Simulation summary

[GAM] CdHg2Zn2Se5 (R3m), R3m order with 25% unlike pairs (remark: doubtful: it includes the strain energy of another functional's geometry): configurational energy relative to the ordered R3m structure containing 0% unlike pairs = -0.425 meV atom⁻¹